According to r²SCAN, orthorhombic La₃CS₂ [Fddd] has a formation enthalpy of -1.73 eV per atom.

At the Boltzmann equation in r2SCAN level, tetragonal Sc₂WO₆ [P4₂/mnm] shows a proportion of κ_L due to wave-like phonon tunnelling at 300 K (Boltzmann equation, r2SCAN) of 6.16 %, a κ_L anisotropy (max/min) at 300 K from the r²SCAN phonon BTE of 1.09, a smallest eigenvalue of the κ_L tensor at 300 K (r2SCAN-BTE) of 9.58 W/m·K, a mean relative phonon linewidth at 300 K (r2SCAN) of 2.3 % and a r2SCAN BTE lattice thermal conductivity at 300 K, averaged over x, y and z of 10.15 W/m·K.

At the r²SCAN level, rhombohedral NaH₃N₃C₃O₃Cl [R3m] (-2.25% equibiaxial strain in (0001)) (remark: without LO-TO splitting) shows a top zone-centre optical mode of 3273 cm-1.

At the SCAN+rVV10 level, trigonal AuAg₂SnBi [P3m1] (in the unit cell of AuIn₂SnBi) shows a power reflection coefficient at 589 nm of 75.61 %, a refractive index at a wavelength of 589 nm of 1.563, an imaginary part of the refractive index at 589 nm of 4.366, a refractive index at a wavelength of 193 nm of 0.732 and an imaginary part of the refractive index at 193 nm of 1.440.

According to DD-RSH-CAM, IrSb3 [Im-3] (on the r2SCAN structure) (remark: without spin–orbit coupling, which may invert its bands) has a calculated band gap E_g of 0.50 eV.

According to r²SCAN, triclinic RbAg₂(CO₃)₂ [P1̄] has an ε_1 at 633 nm of 2.2 and a dielectric loss factor ε″ at 633 nm wavelength of 0.86.

At the r²SCAN level, orthorhombic Y₂NiPd [Pmn2₁] shows a 450 nm reflectance of 53 %, a 550 nm reflectance of 56 %, a 633 nm reflectance of 56 % and a 650 nm reflectance of 56 %.

According to r2SCAN+rVV10, the (311̄) facet of monoclinic ordered Ba₀.₂₅Sr₀.₂₅Ca₀.₅Te [P2/m] (terminated by SrCaTe₂ (out of BaSrCa₂Te₄), with BaSrCa₂Te₄ beneath and, on the other side, terminated by BaCaTe₂ (out of BaSrCa₂Te₄), with BaSrCa₂Te₄ beneath) has a surface energy averaged over both terminations of 0.61 J m⁻² and a mean tensile surface stress τ (in-plane average) of 0.4 N/m.

According to r²SCAN, orthorhombic Ba₃InAlSn₂ [Imm2] has an elastic constant C11 of 75.7 GPa, an elastic constant C12 of 15.4 GPa, an elastic constant C13 of 17.7 GPa, an elastic constant C22 of 54.7 GPa, an elastic constant C23 of 18.2 GPa and an elastic constant C33 of 62.7 GPa.

According to r2SCAN+U, triclinic Ni₃(PO₄)₂ [P1̄] has an EFG tensor eigenvalue V_zz for P of -1.80 ×10²¹ V/m² and a P quadrupolar asymmetry parameter η_Q of 0.25.

At the HSE06 level, the (011) facet of syngenite K₂Ca(SO₄)₂·H₂O (terminated by H (out of H2O), with O, OH (out of H2O) and O beneath, from the bulk band edges) shows a surface IP of 7.31 eV.

At the r²SCAN level, orthorhombic MnNiAs₂ [Pmn2₁] shows a B_0 of 84 GPa.